DFT results

When Co4Pt (I4/m) is calculated with SOGGA, the magnetic moment per atom is 1.40 μB per atom.
When Mg3Ge9B36C (R3m) is calculated with r2SCAN meta-GGA, the magnetic moment per atom is 0.00 μB per atom.
We ran r2SCAN meta-GGA on Ti2O (Pnnm) and found that its magnetic moment per atom is 0.00 μB per atom.
When OsNa3Br8 (C222) is calculated with r2SCAN+rVV10, the magnetic moment per atom is 0.00 μB per atom.
We ran HSE06 hybrid DFT on NbYN2 (P63/mmc) and found that its magnetic moment per atom is 0.00 μB per atom.
When Mn4ZrCaSi4 (P4/mmm) is calculated with r2SCAN meta-GGA, the magnetic moment per atom is 0.00 μB per atom.
We ran r2SCAN meta-GGA on Sn3InMgCs3 (Pmn21) and found that its magnetic moment per atom is 0.00 μB per atom.
We ran r2SCAN+U+rVV10 on Ca3VBr8 (R-3m) and found that its magnetic moment per atom is 0.00 μB per atom.
When Zn3Be4PdNi5 (I4mm) is calculated with r2SCAN meta-GGA, the magnetic moment per atom is 0.00 μB per atom.
We ran r2SCAN meta-GGA on CoCu2SiSe2Te2 (C2) (remark: not the ground state) and found that its magnetic moment per atom is 0.37 μB per atom.
When CaI2·2H2O (C2/m) is calculated with r2SCAN+rVV10, the magnetic moment per atom is 0.00 μB per atom.
We ran r2SCAN+rVV10 on Y2SeS2 (Pnma) and found that its magnetic moment per atom is 0.00 μB per atom.
When Ga2CoMn2 (I4/mmm) is calculated with r2SCAN meta-GGA, the magnetic moment per atom is 1.25 μB per atom.
We ran HSE06 hybrid DFT on YCa3O4 (I4/mmm) and found that its magnetic moment per atom is 0.00 μB per atom.
When Ba21Ge2O5 (Fd-3m) is calculated with r2SCAN meta-GGA, the magnetic moment per atom is 0.00 μB per atom.
When ScPuSe2 (R-3m) is calculated with r2SCAN meta-GGA, the magnetic moment per atom is 1.42 μB per atom.